First-principles data

formula  space group  case  functional  remark  result
Mn0.25Zr0.75Pt3  Pm-3m  random alloy  DFT (r2SCAN)  -  average magnitude of the local Mn spin moment (atomic spheres) 4.29 μ_B; average magnitude of the local Pt spin moment (atomic spheres) 0.05 μ_B
Mg1 Se3 Zr1  P2_1/m  at 600 K  r2SCAN+rVV10  -  median group speed of heat-carrying modes in the direction of best heat conduction 1.6 km/s; median τ of heat-carrying phonons along the κ_max direction 2.7 ps
BaSi2O5  Pnma  -  DFT (r2SCAN)  -  vibrational frequency with the highest IR intensity 1035 1/cm; integrated molar absorption coefficient of the strongest IR band 1295 km/mol; total IR intensity 5107 km/mol; frequency of the highest polar LO mode 1137 1/cm
TlSe-type InGaTe2  I4/mcm  at 4 GPa  vdW-DF3-opt1  -  frequency of the lowest Γ-point optical mode (negative values denote imaginary frequencies) 34.30 1/cm
In2AlP2As  P3m1  -0.8% biaxial strain in the (0001) plane  PET-OMAD-S (machine-learned potential)  -  volume 24.3 A^3/atom
a-Si0.95Zr0.05O0.63N0.91  -  -  r2SCAN+rVV10  a learned potential made the glass  harmonic specific heat at 500 K 0.910 kJ/(kg K); harmonic specific heat at 600 K 0.975 kJ/(kg K)
Co1 Ga1 Ni2  F-43m  -  DFT (LDA)  -  net spin moment 0.38 μB/atom
Bi1 Cd3 I3  Pm  -  PET-OMat-S (machine-learned potential)  -  frequency of the lowest Γ-point optical mode (negative values denote imaginary frequencies) 17.18 1/cm
Al1 P1 Pb1  P3m1  -  PET-MAD-S 1.6 (machine-learned potential)  -  formation energy -0.28 eV/atom
DyCu2Al5  Immm  -  DFT (r2SCAN)  -  shear modulus of elasticity 67 GPa; Young's modulus 166 GPa
F1 Nb1 O3 Sn1  Pna2_1  -  hybrid DFT (HSE06)  -  calculated direct band gap 2.07 eV; calculated density 5.17 g/cc; decomposition energy ΔEd (compound minus competing phases) 51 meV/atom
Al1 Cr1 Fe1 W1  F-43m  -  DFT (r2SCAN)  -  Re(ε) at 633 nm 15; imaginary part of the dielectric function at 633 nm 30